DFT results

compound & space group & method & bulk modulus B [GPa] \\
\hline
BaTiH4 & R-3m & r2SCAN & 59 \\